According to r2SCAN meta-GGA, tetragonal LaAu5In (I-4m2) has an imaginary part of the interband dielectric function at 3 eV of 12 and an imaginary part of the interband dielectric function at 5 eV of 6.3.
According to r2SCAN meta-GGA, trigonal PdPt2Sn6 (P-3m1) has an imaginary part of the interband dielectric function at 3 eV of 12 and an imaginary part of the interband dielectric function at 5 eV of 7.5.
According to r2SCAN meta-GGA, tetragonal Sr2Pt3GaSn4 (P-4m2) has an imaginary part of the interband dielectric function at 0.5 eV of 59, an imaginary part of the interband dielectric function at 0.75 eV of 36, an imaginary part of the interband dielectric function at 1 eV of 25, an imaginary part of the interband dielectric function at 1.25 eV of 28, an imaginary part of the interband dielectric function at 1.5 eV of 22 and an imaginary part of the interband dielectric function at 2 eV of 14.
According to r2SCAN meta-GGA, Ba3Pd3Al (Cmcm) has an imaginary part of the interband dielectric function at 3 eV of 7.8 and an imaginary part of the interband dielectric function at 5 eV of 3.9.
According to r2SCAN meta-GGA, orthorhombic Sc2Ir5Sn (Pbam) has an imaginary part of the interband dielectric function at 3 eV of 23 and an imaginary part of the interband dielectric function at 5 eV of 10.
At the r2SCAN meta-GGA level, Zr2Ni2Cu2GaAl (P-4m2) shows an imaginary part of the interband dielectric function at 3 eV of 16 and an imaginary part of the interband dielectric function at 5 eV of 13.
At the r2SCAN meta-GGA level, hexagonal TiMn2GaC2 (P63/mmc) shows an imaginary part of the interband dielectric function at 3 eV of 18 and an imaginary part of the interband dielectric function at 5 eV of 12.
According to r2SCAN meta-GGA, Sc3IrCu (Cmcm) has an imaginary part of the interband dielectric function at 3 eV of 8.0 and an imaginary part of the interband dielectric function at 5 eV of 11.